Calculated properties

| Compound | Symmetry | Functional | Isochoric heat capacity CV at T = 50 K [J/(mol K)] | Isochoric heat capacity CV at T = 100 K [J/(mol K)] | Isochoric heat capacity CV at T = 200 K [J/(mol K)] | Isochoric heat capacity CV at T = 298 K [J/(mol K)] | Isochoric heat capacity CV at T = 600 K [J/(mol K)] | Isochoric heat capacity CV at T = 1000 K [J/(mol K)] |
|---|---|---|---|---|---|---|---|---|
| AsP | R-3m | r2SCAN+rVV10 | 11.6 | 25.8 | 40.2 | 45.0 | 48.6 | 49.4 |
| Y2Cl3 | C2/m | r2SCAN+rVV10 | 32.5 | 78.5 | 109.5 | 117.5 | 123.0 | 124.0 |